{"formula": "CoGa2S4", "sg": "I-4", "xc": "DFT-r2SCAN", "remark": "without LO-TO splitting", "highest zone-center phonon [cm⁻¹]": 359}
{"formula": "Cs3Au2Br", "sg": "P4/mmm", "xc": "r2SCAN shifted to the HSE06 gap", "calculated onset above band gap [eV]": 0.59, "onset of direct absorption at 10 per μm [eV]": 2.81, "direct absorption at 589 nm [per μm]": 0.00, "efficiency of an ideal solar cell 0.5 μm thick by direct absorption [%]": 7.7}
{"formula": "Cs2Cu3SnF12", "sg": "No. 166", "xc": "r2SCAN+U", "energy above hull [meV/atom]": 0.0, "density [g/cm³]": 4.48, "formation energy with spin-orbit coupling [eV/atom]": -2.453}
{"formula": "Ca4Ga5As", "sg": "No. 8", "xc": "DFT-r2SCAN", "magnetic moment [μB per atom]": 0.03}
{"formula": "C4H4O4N2", "sg": "No. 14", "xc": "r2SCAN+rVV10", "electron effective mass [electron masses]": 2.80}
{"formula": "MnCrS4", "sg": "No. 10", "xc": "r2SCAN+rVV10", "interband ε2 (3 eV)": 12, "interband ε2 (5 eV)": 7.0}
{"formula": "Cs2NaInI4", "sg": "P2/m", "case": "+1% biaxial strain in the (001) plane", "xc": "DFT-PBEsol", "lowest optical phonon at the zone centre (negative if imaginary) [cm⁻¹]": 18.16, "mean electronic relative permittivity": 3.770, "long-wavelength refractive index (mean over directions)": 1.942}
{"formula": "Ba7Pt3", "sg": "No. 186", "xc": "DFT-r2SCAN", "states at the Fermi level [per eV per atom]": 0.65}